First-principles data

We ran LDA on TaVO5 (Cmcm) and found that its ν of the most intense IR absorption is 739 1/cm, its IIR of the most intense line is 4138 km/mol per formula unit, its summed intensity of all IR-active modes per unit volume is 144.31 km/mol per Å³, its ratio of strongest-line to total infrared intensity (I_max/I_tot) is 25 % and its maximum phonon frequency ω_max at the Gamma point (no NAC) is 1067 1/cm.